First-principles data

PET-MAD-S 1.6 (machine-learned potential) predicts that SnSi3C4 (P3m1) has a cell volume (8 atoms) of 94.09 Å³ and a volume per atom of 11.76 Å³.
r²SCAN gives NaMgSbO₄ (P1, #1) a cell volume V (Z = 2) of 185.4 Å³ and a volume per atom of 13.24 Å³.
PBE+rVV10L gives HfSnO4 (P-4m2) a unit-cell volume of 68.62 Å³ and a number of atoms in the cell of 6.
r2SCAN+U predicts that CsVF₃ (R3̄m, #166) has a unit cell volume (hexagonal axes, 45 atoms) of 772.7 Å³ and a volume per atom of 17.17 Å³.
PBEsol gives Ga₄N₂PSb (Amm2, #38) a unit cell volume of 272.9 Å³, a number of atoms in the cell of 16 and a volume per atom of 17.05 Å³.
PBE predicts that zinc-blende SiGe has a cell volume of 176.7 Å³ and a number of atoms in the cell of 8.
PBEsol gives Sc2Zn3Ge (Fmmm) a unit cell volume of 800.4 Å³ and a number of atoms in the cell of 48.
r²SCAN gives Zn6Al10B (R3m) a unit cell volume (hexagonal axes) of 769.1 Å³, a number of formula units Z of 3 and a volume per atom of 15.08 Å³.
r²SCAN gives LiMg₃Mn₃Ti₇N₁₄ (P1, #1) a volume of the conventional unit cell (28 atoms) of 272.7 Å³ and a volume per atom of 9.740 Å³.
r²SCAN gives Sc₂AlN₃ (I4/mmm, #139) a unit-cell volume (Z = 2) of 125.9 Å³ and a volume per atom of 10.49 Å³.
r²SCAN gives Nb2CN (P4/mmm) a conventional cell volume of 43.95 Å³ and a number of atoms in the cell of 4.
PBEsol gives Pb₃NiO₄ (R3̄c, #167) a unit cell volume (hexagonal axes, 48 atoms) of 755.8 Å³.
rVV10 gives HfNbSe₂Te₂ (P3m1, #156) a unit cell volume (Z = 1) of 161.4 Å³.
r²SCAN gives LuNiC (P4₂/mmc, #131) a unit-cell volume (6 atoms) of 84.84 Å³.
r²SCAN gives Nb₂Co₂Zn (P4/mbm, #127) a unit cell volume of 143.0 Å³ and a number of atoms in the cell of 10.
WC predicts that tetragonal Cr₂B has a unit cell volume of 110.2 Å³, a number of atoms in the cell of 12 and a volume per atom of 9.185 Å³.